{"formula": "CaY2Zn6", "sg": "P6/mmm", "xc": "r2SCAN meta-GGA", "field gradient Vzz (Zn) [×10²¹ V/m²]": 8.04, "field gradient's asymmetry (Zn)": 0.29, "quadrupole coupling size (Zn) [MHz]": 23.7, "highest NQR line (Zn) [MHz]": 7.00}
{"formula": "Fe2Te3S", "sg": "Pm", "xc": "r2SCAN meta-GGA", "elastic constant (C11) [GPa]": 85.3, "elastic constant (C12) [GPa]": 35.5, "elastic constant (C13) [GPa]": 25.2, "elastic constant (C22) [GPa]": 74.2, "elastic constant (C23) [GPa]": 26.6, "elastic constant (C33) [GPa]": 77.0}
{"formula": "SrCd2Br6·8H2O", "sg": "P21212", "xc": "r2SCAN+rVV10", "electrons per atom (filled shells, Cd 4d)": 10, "band centre from the valence band top (filled shells, Cd 4d) [eV]": -6.91, "electrons per atom (filled shells, O 2p)": 5.0, "band centre from the valence band top (filled shells, O 2p) [eV]": -4.41, "electrons per atom (filled shells, H 1s)": 0.4, "band centre from the valence band top (filled shells, H 1s) [eV]": -7.30}
{"formula": "Sr2Cu4BiAs3", "sg": "P-4m2", "xc": "r2SCAN meta-GGA", "permittivity at 633 nm (ε1)": 7.1, "permittivity at 633 nm (ε2)": 4.5}
{"formula": "apatite-type Ba2La3Si3O12F", "xc": "r2SCAN with spin–orbit coupling", "valence spin splitting [meV]": 0.00, "valence spin splitting coefficient α [eV Å]": 0.00, "conduction spin splitting [meV]": 0.00, "conduction spin splitting coefficient α [eV Å]": 0.00}
{"formula": "K3CuF6", "sg": "P21/c", "xc": "HSE06 hybrid DFT", "calculated band gap [eV]": 4.37}
{"formula": "Na3Mg(CO3)(PO4)", "sg": "P21/m", "xc": "r2SCAN meta-GGA", "electron effective mass [electron masses]": 0.62}
{"formula": "Sr2Bi2Te5", "sg": "P-3m1", "xc": "r2SCAN+rVV10 and r2SCAN", "strongest infrared line [cm-1]": 80, "strongest infrared line's intensity [km/mol]": 823, "total infrared intensity [km/mol]": 2438, "highest polar longitudinal frequency [cm-1]": 174}
{"formula": "F-43m BeSe(110) on R-3c LaAlO3(11-20)", "xc": "r2SCAN+rVV10", "work of separation [J/m²]": 1.78, "shortest distance across [Å]": 1.56, "interface dipole [eV]": 2.24}
{"formula": "Ti2Ge3Si", "sg": "C2221", "xc": "r2SCAN meta-GGA", "compliances at 0 K (S11) [1/TPa]": 4.42, "compliances at 0 K (S22) [1/TPa]": 3.98, "compliances at 0 K (S33) [1/TPa]": 3.32, "compliances at 0 K (S12) [1/TPa]": -0.21, "compliances at 0 K (S13) [1/TPa]": -1.16, "compliances at 0 K (S23) [1/TPa]": -0.40}
{"formula": "(001) Sr2CuP2O8 surface", "sg": "C2/m", "case": "18.8 Å film", "xc": "r2SCAN+D3(BJ)-ATM", "remark": "not the ground state", "surface ionization energy [eV]": 5.93}
{"formula": "HgGaAlSe4", "sg": "I-4", "xc": "rMS-RPBEl", "hole mass (harmonic mean over directions) [m_e]": 0.417}
{"formula": "RuAl/ZnSe(110) contact", "xc": "r2SCAN meta-GGA", "interface energy [J/m²]": 1.09}
{"formula": "Sc3As2Te", "sg": "I4/mmm", "xc": "PBEsol with spin–orbit coupling", "plasma energy [eV]": 4.0, "root mean square Fermi speed [×10⁶ m/s]": 0.64, "coupling weighted logarithmic mean phonon energy [meV]": 19, "coupling weighted root mean square phonon energy [meV]": 22, "lambda times mean square phonon energy [meV²]": 120, "phonon energy below which half of lambda lies [meV]": 22}
{"formula": "WNb2S4Se2", "sg": "P-6m2", "xc": "r2SCAN+D3(BJ)", "density of states within about 0.2 eV of the Fermi level [states/eV per atom]": 0.645}
{"formula": "Mg6Ag5Ga", "sg": "Cmmm", "xc": "r2SCAN meta-GGA", "mean Bader basin volume (Mg) [Å³]": 6.3, "mean Bader basin volume (Ag) [Å³]": 29.8, "mean Bader basin volume (Ga) [Å³]": 30.1}